Computed values

compound  symmetry  functional  Tc (μ* = 0.10) [K]  Tc (μ* = 0.16) [K]
La2IrAu3Ge4  P4mm  PBEsol+SOC  0.72  0.15
SrRu2B2  I4/mmm  r2SCAN  0.50  0.00
Sc3AlO  Cmcm  r2SCAN  0.20  0.00
Sr2Ir  Fm-3m  PBEsol+SOC  0.31  0.00